Simulation summary

CeNiC2 in Amm2 by AM05 => unit cell volume (8 atoms) 99.92 Å³, volume per atom 12.49 Å³